## Ca8Y (I4/mmm), neutral O interstitial, 27-atom cell, Ca-rich
DFT (r2SCAN) results
E_form: -5.72 eV

## Li3IrO3 (P42/mnm)
DFT (r2SCAN) results
V/N: 10.0 Å³/atom